{"formula": "BaLa₄Cu₄FeO₁₃", "sg": "P4/m, No. 83", "xc": "Boltzmann equation in r2SCAN", "Wigner coherence term as a fraction of the total lattice thermal conductivity at 300 K (r2SCAN, Boltzmann transport) [%]": 20.78, "average frequency-normalised phonon linewidth at 300 K (Boltzmann transport, r2SCAN) [%]": 3.66}